DFT results

Crystal & Symmetry & Functional & Longest distance from N to its first shell of neighbours [Å] \\
\hline
C4H4GaI3N2 & P-1 & r2SCAN+D3(BJ) & 1.338 \\